DFT results

r2SCAN+rVV10 run on tetragonal PbF4(001) covered by rhombohedral Sb(0001) finished: shortest interatomic distance across the interface = 1.93 Å, interfacial dipole shift = -4.22 eV
r2SCAN+rVV10 run on orthorhombic Ca2SnO4(010) covered by hexagonal C(0001) finished: shortest interatomic distance across the interface = 3.04 Å, interfacial dipole shift = 0.100 eV
r2SCAN+rVV10 run on orthorhombic SiS2(010) covered by tetragonal MnIr(112) finished: shortest interatomic distance across the interface = 2.31 Å, interfacial dipole shift = -1.08 eV
r2SCAN+rVV10 run on cubic ScNiSb(100) covered by cubic NdSe(100) finished: shortest interatomic distance across the interface = 2.55 Å, interfacial dipole shift = -1.17 eV